DFT results

Compound; Space group; System; Theory; Result
Rb₃SbCl₆; P2₁/c; 121Sb Mössbauer spectroscopy; r2SCAN+rVV10; "isomer shift against InSb (Sb) -10.87 mm/s; quadrupole coupling (Sb) -0.55 mm/s; field gradient Vzz (Sb) 1.25 ×10²¹ V/m²; field gradient's asymmetry (Sb) 0.87"
Sr₅Bi₂Sb₂; Cmce; 121Sb Mössbauer spectroscopy; r2SCAN+rVV10; "isomer shift against InSb (Sb) 0.71 mm/s; quadrupole coupling (Sb) -20.27 mm/s; field gradient Vzz (Sb) 46.2 ×10²¹ V/m²; field gradient's asymmetry (Sb) 0.04"
Fr₂KSbBr₆; Fm3̄m; 121Sb Mössbauer spectroscopy; r2SCAN+rVV10; "isomer shift against InSb (Sb) -10.06 mm/s; quadrupole coupling (Sb) 0.00 mm/s"
K₆SbO₅Br; F4̄3m; 121Sb Mössbauer spectroscopy; r2SCAN+rVV10; "isomer shift against InSb (Sb) 6.31 mm/s; quadrupole coupling (Sb) 0.00 mm/s"
CaSn₂Sb; P4/mmm; 121Sb Mössbauer spectroscopy; r2SCAN+rVV10; "isomer shift against InSb (Sb) -1.85 mm/s; quadrupole coupling (Sb) -11.98 mm/s; field gradient Vzz (Sb) 27.3 ×10²¹ V/m²; field gradient's asymmetry (Sb) 0.00"
Pd₆Ga₂Sb; P6̄2m; 121Sb Mössbauer spectroscopy; r²SCAN; "isomer shift against InSb (Sb) 1.77 mm/s; quadrupole coupling (Sb) -4.73 mm/s; field gradient Vzz (Sb) 10.8 ×10²¹ V/m²; field gradient's asymmetry (Sb) 0.00"
K₂ZnSbH; P2₁/m; 121Sb Mössbauer spectroscopy; r2SCAN+rVV10; "isomer shift against InSb (Sb) 1.14 mm/s; quadrupole coupling (Sb) -4.91 mm/s; field gradient Vzz (Sb) 11.2 ×10²¹ V/m²; field gradient's asymmetry (Sb) 0.41"
NaMoSbO₅; P2₁/c; 121Sb Mössbauer spectroscopy; r²SCAN; "isomer shift against InSb (Sb) -3.80 mm/s; quadrupole coupling (Sb) 17.45 mm/s; field gradient Vzz (Sb) -39.8 ×10²¹ V/m²; field gradient's asymmetry (Sb) 0.58"
Ba7SbS5; Cmcm; 121Sb Mössbauer spectrum; r2SCAN+rVV10; "isomer shift against InSb (Sb) 1.03 mm/s; quadrupole coupling (Sb) 5.93 mm/s; field gradient Vzz (Sb) -13.5 ×10²¹ V/m²; field gradient's asymmetry (Sb) 0.41"
CeSbTe; P4/nmm; 121Sb Mössbauer spectroscopy; r2SCAN+rVV10; "isomer shift against InSb (Sb) -1.05 mm/s; quadrupole coupling (Sb) 18.79 mm/s; field gradient Vzz (Sb) -42.9 ×10²¹ V/m²; field gradient's asymmetry (Sb) 0.00"
La5SbS4; Immm; 121Sb Mössbauer spectrum; r2SCAN+rVV10; "isomer shift against InSb (Sb) 1.02 mm/s; quadrupole coupling (Sb) 1.26 mm/s; field gradient Vzz (Sb) -2.87 ×10²¹ V/m²; field gradient's asymmetry (Sb) 0.19"
RbSrSbCl6; P312; 121Sb Mössbauer spectrum; r2SCAN+rVV10; "isomer shift against InSb (Sb) -10.84 mm/s; quadrupole coupling (Sb) -0.11 mm/s; field gradient Vzz (Sb) 0.24 ×10²¹ V/m²; field gradient's asymmetry (Sb) 0.00"